Calculated properties

YRuPtGe2 in I-4m2; r2SCAN; elastic constant C11: 244 GPa; elastic constant C12: 118 GPa; elastic constant C13: 97.8 GPa; elastic constant C33: 243 GPa; elastic constant C44: 71.2 GPa; elastic constant C66: 106 GPa
La3CuGe3 in Imm2; r2SCAN; number of electrons in occupied 4s states per Ge atom: 1.4; Ge 4s-band center vs. EF (occupied states): -8.42 eV; number of electrons in occupied 4p states per Ge atom: 2.9; Ge 4p-band center vs. EF (occupied states): -2.34 eV
BaAg6Zn6 in Immm; r2SCAN; atomic volume: 17.9 Å³ per atom
Nb5Pb in Cmmm, -1% biaxial strain in the (010) plane; r2SCAN; longest Pb bond length in the first coordination shell: 3.463 Å; lattice strain Δd/d0 of the (010) planes: 0.963 %
Ca3Fe4V6O24 in P-1; r2SCAN+U; number of electrons in occupied 3d states per Fe atom: 5.6; occupied Fe 3d band center relative to the valence band maximum: -5.55 eV; number of electrons in occupied 3d states per V atom: 2.9; occupied V 3d band center relative to the valence band maximum: -3.06 eV; number of electrons in occupied 2p states per O atom: 4.9; occupied O 2p band center relative to the valence band maximum: -2.15 eV
NiB on 3C-SiC(001); r2SCAN with HSE06 band edges (remark: this method failed its lab check); n-type Schottky barrier height: 0.55 eV; p-type Schottky barrier height: 1.68 eV
LaNiCuIn5 in Imm2; r2SCAN; (ρλ)_max (worst transport axis): 22.8 ×10⁻¹⁶ Ω m²
(001)-oriented Zn3Mn3O8 surface in C2/m, a half-occupied layer of Mn termination above Zn; r2SCAN; shift of the outer Mn atoms toward the vacuum, relative to the slab midplane: 0.01 Å
KVBr4 in P-1; r2SCAN+U+rVV10; in-plane conduction-band effective mass: 10 m₀; n-type DOS effective mass: 7.3 m₀; effective DOS Nc (T = 300 K): 5e+20 cm^-3; energy distance to the next-lowest conduction band with the same spin orientation: 0.86 eV; exchange splitting between the conduction band minima of the two spin channels: 1.29 eV; effective hole mass: 3.0 m₀
calcite-type InBO3; r2SCAN; electron Fröhlich coupling constant: 1.97; electron polaron binding energy Ep: 126 meV; electron effective mass including polaronic renormalisation: 0.65 m₀; Fröhlich polaron coupling constant for holes: 4.51; polaron binding energy Ep (holes): 298 meV; effective LO phonon energy ħω_LO: 62 meV
CaMgAu2Sn in I-4m2; OFR2; atomic volume: 22.4 Å³ per atom
SnNb2O6 in C2/c; MS2; theoretical minimum direct energy gap: 2.03 eV